Computed values

Ca3Ga8 (Immm, orthorhombic) by DFT-PBEsol → cell volume V (22 atoms) 457.1 Å³
V5In (Cmmm, orthorhombic) by DFT-r2SCAN → cell volume V 178.9 Å³, number of atoms in the cell 12, volume per atom 14.91 Å³
CsH3Cu2S2O10 (C2/m, monoclinic) by DFT-r2SCAN → cell volume V (Z = 2) 451.8 Å³
Zn4S3Cl2 (I-4m2, tetragonal) by r2SCAN+rVV10 → cell volume V (18 atoms) 375.7 Å³
Rb6Tl8O6Te (R-3) by r2SCAN+rVV10 → cell volume V (hexagonal axes, 63 atoms) 1740 Å³
Tl3SmY2Se6 (C2/m, monoclinic) by r2SCAN+rVV10 → cell volume V (Z = 2) 693.4 Å³
Pd4Cu3Sn2 (C2/m, monoclinic) by SevenNet-l3i5 (machine-learned potential) → cell volume V (Z = 2) 277.5 Å³
Sc2ZnO4 (R3m) by DFT-r2SCAN → cell volume V (hexagonal axes, Z = 3) 258.8 Å³
MoTaC2 (P63/mmc, hexagonal) by DFT (LDA) → cell volume V 84.55 Å³, number of atoms in the cell 8
LiLuTeSe (R3m, rhombohedral) by DFT-HSE06 → cell volume V (hexagonal axes) 299.3 Å³, number of formula units Z 3
Zn2PI (I-42d, tetragonal) by r2SCAN+rVV10 → cell volume V 403.5 Å³, number of atoms in the cell 16
hexagonal close-packed zinc metal by WC → cell volume V (2 atoms) 26.94 Å³, volume per atom 13.47 Å³
Zr2Zn2GaSn (P-6m2, hexagonal) by optPBE-vdW → cell volume V 113.3 Å³, number of atoms in the cell 6
Sr3PbHf2O9 (P-3m1, trigonal) by DFT-PBEsol → cell volume V 212.2 Å³, number of formula units Z 1, volume per atom 14.15 Å³
BeCu3O4 (P3m1, trigonal) by DFT-PBEsol → cell volume V 77.94 Å³, number of atoms in the cell 8, volume per atom 9.742 Å³
Cu2HgSiS3Se (Cm, monoclinic) by TM → cell volume V (16 atoms) 314.5 Å³, volume per atom 19.66 Å³
YScSn2 (Amm2) by DFT-HSE06 → cell volume V (Z = 2) 204.7 Å³
Sc4SiO8 (C2/m, monoclinic) by SevenNet-l3i5 (machine-learned potential) → cell volume V 303.5 Å³, number of atoms in the cell 26
In2Ga2NAs3 (Pm) by PET-OMat-S (machine-learned potential) → cell volume V (Z = 1) 183.0 Å³, volume per atom 22.88 Å³
In2GaP3 (P3m1) by DFT-PBEsol → cell volume V (6 atoms) 141.6 Å³, volume per atom 23.61 Å³
ZnTe (zinc telluride) by DFT-PBEsol → cell volume V 223.5 Å³, number of atoms in the cell 8
Mn3Zn2Al (P4/mmm, tetragonal) by PET-OMat-S (machine-learned potential) → cell volume V 80.62 Å³, number of atoms in the cell 6
Cs2Bi2V2MoO12 (Cc) by DFT-r2SCAN → cell volume V 1384 Å³, number of atoms in the cell 76, volume per atom 18.21 Å³
Sc4RhPd3 (P4/mmm, tetragonal) by DFT-r2SCAN → cell volume V (Z = 1) 140.3 Å³
InAlTe2 (Cm, monoclinic) by GAM (remark: doubtful: it relaxed to a cell whose proportions differ from the given one's by over 8%) → cell volume V 626.7 Å³, number of formula units Z 4
Ta4V5 (I4/mmm, tetragonal) by PET-OMAD-S (machine-learned potential) → cell volume V (Z = 2) 271.8 Å³
BaZn(BO3)F (P-6, hexagonal) by DFT-HSE06 → cell volume V (Z = 1) 95.90 Å³, volume per atom 13.70 Å³
Pb3S2Se (P63/mmc, hexagonal) by DFT-r2SCAN → cell volume V 402.2 Å³, number of formula units Z 2
CdAl4As4Se (Cm, monoclinic) by TM → cell volume V 471.0 Å³, number of atoms in the cell 20
Ba2Ag2AsP (P-6m2, hexagonal) by DFT-r2SCAN → cell volume V 162.1 Å³, number of formula units Z 1
Cd4SeS3 (P-43m) by DFT-r2SCAN → cell volume V (8 atoms) 209.7 Å³, volume per atom 26.21 Å³
Fr2CsH3 (P-3m1, trigonal) by DFT-r2SCAN → cell volume V 202.8 Å³, number of atoms in the cell 6, volume per atom 33.80 Å³